Simulation summary

We ran optPBE-vdW on Fe2Pt3Pd2 (C2/m) (keeping the Fe2Pt3Ni2 lattice) and found that its density of states within about 0.2 eV of the Fermi level is 0.993 states/eV per atom, its spin polarisation near the Fermi level is -14.44 % and its largest spin moment on one atom is 2.777 μB.

When ScMo5 (C2/m) ((001) in-plane biaxial strain of +0.75%) is calculated with r²SCAN, the lowest optical phonon at the zone centre (negative if imaginary) is 141.3 cm⁻¹.

We ran rev-vdW-DF2 on Bi4TeSeS (P2_1/m) and found that its formation energy is -0.26 eV per atom.

We ran r2SCAN+rVV10 on CsK2IBr4 (C2/c) and found that its energy above hull is 109 meV/atom, its cohesive energy is 2.70 eV/atom, its density is 3.31 g/cm³ and its formation energy with spin-orbit coupling is -1.449 eV/atom.

When KCa26O27 (Fm-3m) is calculated with r²SCAN, the formation energy is -3.11 eV per atom.

When PbCd4Se5 (I4/mmm) is calculated with PET-MAD-S 1.6 (machine-learned potential), the elastic constant C44 is 25.34 GPa, the Poisson's ratio (Hill average) is 0.284, the longitudinal speed of sound in a polycrystal is 3.684 km/s, the transverse speed of sound in a polycrystal is 2.024 km/s and the elastic Debye temperature is 231.8 K.

When Hf2Fe3Ir (R-3m) is calculated with r²SCAN, the mean interband ε2 from 800 to 2500 nm is 36.

When NpP2O6F2 (C2/m) is calculated with r2SCAN+rVV10, the electron mass (along b) is 3.3 m_e and the electron mass (along a) is 6.5 m_e.

When Cmcm NaAlF4(010) on F-43m AlP(100) is calculated with r2SCAN+rVV10, the work of separation is 0.571 J/m², the shortest distance across is 1.96 Å and the interface dipole is -2.79 eV.

We ran r2SCAN+rVV10 on C3H4LiN7O (P-1) and found that its elastic constant (C11) is 36.0 GPa, its elastic constant (C12) is 14.9 GPa, its elastic constant (C13) is 12.7 GPa, its elastic constant (C22) is 45.9 GPa, its elastic constant (C23) is 40.6 GPa and its elastic constant (C33) is 159 GPa.

We ran r2SCAN+D4 on Si2Te3 (P-31m) and found that its bulk modulus is 29 GPa.

When Y2BeO4 (Pnma) is calculated with r²SCAN, the rms displacement along one axis at 298 K (Y) is 0.069 Å, the rms displacement along one axis at 298 K (Be) is 0.077 Å and the rms displacement along one axis at 298 K (O) is 0.084 Å.